Computed values

Calculations on Co₂NiMgO₆ [P1̄, No. 2] with r²SCAN+U yield an electron DOS effective mass of 8.8 m0, an effective conduction band density of states (300 K) of 6.5e+20 per cm³, an energy offset of the next same-spin conduction band of 0.05 eV, a hole effective mass mp* of 5.1 m0, a density of states effective mass of holes of 7.3 m0 and an effective density of states at the valence band edge at 300 K of 5e+20 per cm³.

With r²SCAN+rVV10, we obtain for SnSc₂Tl₂Se₆ [C2/m, No. 12] an electron DOS effective mass of 1.3 m0, an effective conduction band density of states (300 K) of 3.8e+19 per cm³, an energy offset of the second conduction band from the first of 1.46 eV, a hole effective mass mp* of 0.49 m0, a density of states effective mass of holes of 0.97 m0 and an effective density of states at the valence band edge at 300 K of 2.4e+19 per cm³.

Calculations on KS₂O₃ [Cc, No. 9] with r²SCAN yield an electron DOS effective mass of 8.3 m0, an effective conduction band density of states (300 K) of 6e+20 per cm³, an energy offset of the second conduction band from the first of 0.00 eV, a hole effective mass mp* of 13 m0, a density of states effective mass of holes of 9.8 m0 and an effective density of states at the valence band edge at 300 K of 7.7e+20 per cm³.

With r²SCAN+rVV10, we obtain for CsS3 [P-1] an electron DOS effective mass of 1.7 m0, an effective conduction band density of states (300 K) of 5.3e+19 per cm³, an energy offset of the second conduction band from the first of 0.34 eV, a hole effective mass mp* of 4.4 m0, a density of states effective mass of holes of 4.3 m0 and an effective density of states at the valence band edge at 300 K of 2.2e+20 per cm³.

Calculations on IrRb₃O₄ [I4/mmm, No. 139] with r²SCAN yield an electron DOS effective mass of 2.0 m0, an effective conduction band density of states (300 K) of 6.9e+19 per cm³, an energy offset of the next same-spin conduction band of 0.43 eV, a hole effective mass mp* of 17 m0, a density of states effective mass of holes of 21 m0 and an effective density of states at the valence band edge at 300 K of 2.4e+21 per cm³.

Calculations on TaF5 [Cc] with r²SCAN+rVV10 yield an electron DOS effective mass of 19 m0, an effective conduction band density of states (300 K) of 2.1e+21 per cm³, an energy offset of the second conduction band from the first of 0.05 eV, a hole effective mass mp* of 21 m0, a density of states effective mass of holes of 27 m0 and an effective density of states at the valence band edge at 300 K of 3.4e+21 per cm³.

With r²SCAN, we obtain for NdTa3O9 [P21/m] an electron DOS effective mass of 1.1 m0, an effective conduction band density of states (300 K) of 2.9e+19 per cm³, an energy offset of the second conduction band from the first of 0.15 eV, a hole effective mass mp* of 3.8 m0, a density of states effective mass of holes of 11 m0 and an effective density of states at the valence band edge at 300 K of 8.6e+20 per cm³.

Calculations on WCrAlO₆ [P3̄1c, No. 163] with r²SCAN+U yield an electron DOS effective mass of 3.5 m0, an effective conduction band density of states (300 K) of 1.7e+20 per cm³, an energy offset of the next same-spin conduction band of 0.00 eV, a hole effective mass mp* of 7.6 m0, a density of states effective mass of holes of 15 m0 and an effective density of states at the valence band edge at 300 K of 1.4e+21 per cm³.

Calculations on C₈H₁₀Ag₂N₆O₄S [C2/c, No. 15] with r²SCAN+rVV10 yield an electron DOS effective mass of 9.0 m0, an effective conduction band density of states (300 K) of 6.8e+20 per cm³, an energy offset of the second conduction band from the first of 0.00 eV, a hole effective mass mp* of 3.1 m0, a density of states effective mass of holes of 5.6 m0 and an effective density of states at the valence band edge at 300 K of 3.3e+20 per cm³.

With r²SCAN+rVV10, we obtain for TiAgF₆ [C2/m, No. 12] an electron DOS effective mass of 31 m0, an effective conduction band density of states (300 K) of 4.2e+21 per cm³, an energy offset of the next same-spin conduction band of 2.61 eV, a hole effective mass mp* of 10 m0, a density of states effective mass of holes of 11 m0 and an effective density of states at the valence band edge at 300 K of 8.8e+20 per cm³.

With r²SCAN+rVV10, we obtain for NpLa₃K₄Te₈ [R3̄m, No. 166] an electron DOS effective mass of 0.46 m0, an effective conduction band density of states (300 K) of 7.7e+18 per cm³, an energy offset of the next same-spin conduction band of 0.04 eV, an energy separation to the opposite-spin conduction band minimum of 0.13 eV, a hole effective mass mp* of 1.2 m0 and a density of states effective mass of holes of 1.4 m0.

With r²SCAN+rVV10, we obtain for V₂SrF₁₂ [P4̄m2, No. 115] an electron DOS effective mass of 8.4 m0, an effective conduction band density of states (300 K) of 6.1e+20 per cm³, an energy offset of the second conduction band from the first of 0.02 eV, a hole effective mass mp* of 30 m0, a density of states effective mass of holes of 16 m0 and an effective density of states at the valence band edge at 300 K of 1.6e+21 per cm³.